First-principles data

Ca2AuAs [Fm-3m] by DFT-r2SCAN -> highest lattice vibrational frequency 250 cm⁻¹, mean phonon frequency 118 cm⁻¹, Debye temperature from the mean phonon frequency 226 K, widest phononic band gap 18 cm⁻¹, zero-point energy (ZPE) 22.0 meV per atom, heat capacity per unit mass at constant volume and 298 K 0.274 J g⁻¹ K⁻¹
hydroxyl topaz (Al$_2$SiO$_4$(OH)$_2$) [Pnma] by revTPSS -> elastic constant C$_{33}$ 273 GPa, elastic constant C$_{44}$ 110 GPa, elastic constant C$_{66}$ 96.0 GPa